{"compound": "Fe3IrN (iron iridium nitride)", "space_group": "Pm-3m, no. 221", "method": "r2SCAN+rVV10", "total magnetic moment per formula unit [μB]": 9.40}
{"compound": "Ca4RhH12 (calcium rhodium hydride)", "space_group": "Im-3m, no. 229", "method": "r2SCAN", "magnetic moment [μB/formula unit]": 0.00}
{"compound": "LiMnSb3O10", "space_group": "P4_2nm, no. 102", "method": "r2SCAN+U", "magnetic moment [μB/formula unit]": 0.00}
{"compound": "Ca3N2", "space_group": "R-3c", "method": "r2SCANh", "magnetic moment [μB/formula unit]": 0.00}